With r2SCAN+rVV10, we obtain for Cs3LaSc2S6 in Cm a cell volume V of 665.7 Å³ and a number of formula units Z of 2.